Crystal, Symmetry, Theory, Result
D019 Ir3W, -, HISS, conventional cell volume 112.6 Å³; number of atoms in the cell 8
AlMn3As3, #20, r²SCAN+rVV10, cell volume V 1172 Å³; number of formula units Z 8